Simulation summary

When FrMnMo2O8 (C2/m) is calculated with r²SCAN+U, the largest spin magnetic moment in an atom-centered sphere is 3.33 Bohr magnetons. We ran rev-vdW-DF2 on Ag2TeCl6 (R-3) (-1% biaxial strain in the (11-20) plane) and found that its mean atomic volume is 25.1 Å^3/atom. We ran DFT (r2SCAN) on CuVN2 (Pna2_1) and found that its E_f is -0.52 eV per atom. We ran DFT (r2SCAN) on Ba2BiAlO6 (Fm-3m) and found that its main component V_zz of the EFG tensor at Ba is 0.00 ×10²¹ V/m², its main component V_zz of the EFG tensor at Bi is 0.00 ×10²¹ V/m², its main component V_zz of the EFG tensor at Al is 0.00 ×10²¹ V/m², its main component V_zz of the EFG tensor at O is 11.9 ×10²¹ V/m², its electric field gradient asymmetry η at the oxygen nucleus is 0.00 and its magnitude of the O quadrupole coupling constant is 7.39 MHz. When PbZn4Te5 (I-4m2) is calculated with DFT (r2SCAN), the lattice parameter a is 4.392 angstrom, the length of lattice vector c is 32.90 angstrom, the crystal density is 5.792 g/cm3 and the average nearest-neighbor distance is 2.705 angstrom. We ran r²SCAN+U on Mg7NiO8 (P4/mmm) and found that its average on-site IFC (Mg) is 191 N/m, its average on-site IFC (Ni) is 209 N/m and its average on-site IFC (O) is 199 N/m. We ran DFT (r2SCAN) on Ni2In-type MnFeGe and found that its magnetization M is 1.90 μ_B/atom. When Ni2Cu3Ga (Cmcm) is calculated with DFT (r2SCAN), the 3d orbital population per Ni atom (occupied states) is 9.0, the E_F-referenced center of mass of the occupied Ni 3d partial DOS is -1.68 eV, the 3d orbital population per Cu atom (occupied states) is 9.8, the E_F-referenced center of mass of the occupied Cu 3d partial DOS is -3.05 eV, the 4s orbital population per Ga atom (occupied states) is 1.2 and the E_F-referenced center of mass of the occupied Ga 4s partial DOS is -7.61 eV. When ZrTi3N4 (Pm-3m) is calculated with DFT (r2SCAN), the plasma frequency is 7.6 eV, the rms Fermi velocity is 0.73 ×10⁶ m/s, the N(E_F) for both spins is 0.42 per eV per atom, the electron–phonon coupling constant λ is 0.90, the electron–phonon transport coupling constant λ_tr is 1.23 and the energy below which phonons contribute 50% of the transport coupling constant λ_tr is 23 meV. When V5Cr3 (P4/mmm) is calculated with DFT (r2SCAN), the Curie temperature is 486 K, the MFA critical temperature T_c is 811 K, the T_CW is -685 K and the energy span of the magnon dispersion is 480 meV. When Sc2TiZn (P4/mmm) is calculated with DFT (r2SCAN), the 400–700 nm absorption cross section per volume of a sphere in water in the small-particle limit is 19 μm²/μm³ and the 700–1350 nm absorption cross section per volume of a sphere in water in the small-particle limit is 6.0 μm²/μm³. When P63/mmc WSe2(0001) on Cmcm DyCl3(021) is calculated with r²SCAN+rVV10, the ideal work of separation is 0.133 J/m2, the closest atomic contact across the interface is 3.33 angstrom and the interface dipole is 0.0299 eV. When FrNaH2 (100) (P4/nmm) (4.5 Å thick) is calculated with DFT (r2SCAN), the surface ionization potential is 3.96 eV. When Ba2HOI (Cmme) is calculated with hybrid DFT (HSE06), the theoretical band gap is 4.32 eV. When n-type carriers in Sr2Ag2ZrS5 (C2/m) is calculated with HSE06 with spin–orbit coupling, the thermoelectric power (TEP) at 300 K with doping of 1e+18 per cubic centimetre is -473 μV/K, the thermoelectric power (TEP) at 300 K with doping of 1e+19 per cubic centimetre is -280 μV/K, the thermoelectric power (TEP) at 300 K with doping of 1e+20 per cubic centimetre is -116 μV/K and the thermoelectric power (TEP) at 300 K with doping of 1e+21 per cubic centimetre is -23 μV/K. We ran HLE17 on VAu2 (Cmcm) and found that its theoretical band gap is 0.00 eV. We ran DFT (r2SCAN) on SiI4 (101) (I-42m) and found that its surface energy σ is 0.03 J/m2. When C6H4Cl2CuN2S (P2_1/m) is calculated with r²SCAN+rVV10, the modulus of rigidity is 8.8 GPa, the Young's modulus is 23.2 GPa, the Poisson's ratio is 0.31, the crystal density is 2.29 g/cm3, the bulk modulus is 18.7 GPa and the universal anisotropy index A^U is 3.6. When HfTaNb2C2 (P3m1) is calculated with DFT (r2SCAN), the mean atomic volume is 14.5 Å^3/atom. When a missing Hf atom (V_Hf) in HfS2 (P6_3/mmc) (growth conditions most conducive to defect formation) is calculated with r²SCAN+rVV10 with HSE06 band edges, the formation energy for E_F in the middle of the band gap is 3.23 eV. When Ac2Pa2O7 (Fd-3m) is calculated with DFT (r2SCAN), the CBM effective mass is 31.00 mₑ. When Si2C (Pna2_1) is calculated with DFT (r2SCAN), the crystal density is 2.89 g/cm3, the ΔE vs. competing phases is 675 meV atom⁻¹, the energy of cohesion is 5.17 eV per atom and the DOS at the Fermi level is 0.17 per eV per atom. When ferroelectric thiourea (CH4N2S) is calculated with r²SCAN+rVV10, the E_f is -0.26 eV per atom. We ran hybrid DFT (HSE06) on Sr4TaVO8 (Cmmm) and found that its theoretical band gap is 2.67 eV.